According to optB88-vdW, Al5As4Sb (I-4m2) (remark: doubtful) has a hole conductivity effective mass (directional harmonic mean) of 0.252 m0.

At the DFT-PBEsol level, Be3Zn2Se2Te3 (R3m) shows a hole conductivity effective mass (directional harmonic mean) of 0.320 m0.